Crystal	Space group	Case	Functional	Result
Cu2InAlTe4	I-4, no. 82	-	r2SCAN+rVV10	maximum directional lattice thermal conductivity at 300 K from the Boltzmann transport equation with r2SCAN 8.50 W/mK
MoCu3Co2	P-6m2, no. 187	-	MACE-MPA-0 (machine-learned potential)	C44 43.94 GPa; isotropic Poisson ratio (VRH) 0.366; longitudinal wave speed cL in a polycrystal 5.181 km/s; S-wave velocity of the polycrystalline material 2.384 km/s; Debye temperature from elastic wave velocities 346.2 K
Li3TaO4	P2/c, no. 13	CB electrons	r2SCAN + SOC	900 K Seebeck coefficient when doped to 1e+18 carriers per cubic centimeter -791 uV/K; 900 K Seebeck coefficient when doped to 1e+19 carriers per cubic centimeter -593 uV/K; 900 K Seebeck coefficient when doped to 1e+20 carriers per cubic centimeter -395 uV/K; 900 K Seebeck coefficient when doped to 1e+21 carriers per cubic centimeter -203 uV/K
stannite Ag2ZnSnTe4	-	-	r2SCAN+rVV10	pressure coefficient dω/dp of the highest optical phonon 5.2 cm-1/GPa; mode Grüneisen parameter γ(ω_max) 1.26; minimum phonon Gruneisen parameter with a low-frequency cutoff of 50 cm-1 -0.8; elastic bulk modulus 47 GPa
RbLi2SeCl	I4mm, no. 107	-	r2SCAN	band gap Eg neglecting spin-orbit coupling (r2SCAN) 3.50 eV
Hf2Fe3Co	R-3m, no. 166	-	r2SCAN	optical absorption per unit volume of a small spherical particle in water between 400 and 700 nm 12 μm²/μm³; optical absorption per unit volume of a small spherical particle in water between 700 and 1350 nm 3.6 μm²/μm³
Sb2S3	P21/c, no. 14	evaluated at temperature T = 300 K	r2SCAN+rVV10	median group velocity of heat-carrying phonons along the direction of lowest thermal conductivity 1.0 km/s; median lifetime of heat-carrying phonons along the direction of lowest thermal conductivity 18 ps
YPt3Zn2	P6/mmm, no. 191	-	r2SCAN	real relative permittivity (n² − k²) at 633 nm -0.51; absorptive part ε2 of the complex permittivity for 633 nm light 20